First-principles data

| Formula | Symmetry | Theory | Volume of the unit cell (hexagonal axes, Z = 3) [Å³] |
|---|---|---|---|
| AgBi2LiO6 | No. 146 | DFT-PBEsol | 386.5 |